Calculated properties

Within r2SCAN, Ca2AgIrO6 (space group P1) is found to have a field gradient Vzz (Ag) of -7.20 ×10²¹ V/m².

Within r2SCAN+U, GdMnSbO6 (space group P312) is found to have a mean spins with what they induce (Gd) of 7 μB and a mean spins with what they induce (Mn) of 3 μB.

Within r2SCAN+U+rVV10, NaTl2TiBr6 (space group P-1) is found to have a hole mass (at 11° from b) of 1.8 m_e, a hole mass (at 15° from the normal to the ab plane) of 5.5 m_e and a hole mass (at 11° from the normal to the bc plane) of 7.9 m_e.

RhSF (space group P3m1) (at 600 kelvin) was studied in r2SCAN+rVV10, where its lattice thermal conductivity equals 16 W/(m K), its isotopically pure lattice thermal conductivity equals 16 W/(m K), its lattice thermal conductivity in 100 nm grains equals 12 W/(m K), its lattice thermal diffusivity equals 6.1 mm²/s, its isochoric heat capacity equals 2.66 MJ/(m³ K) and its heat capacity weighted anharmonic linewidth percent of frequency equals 2.4.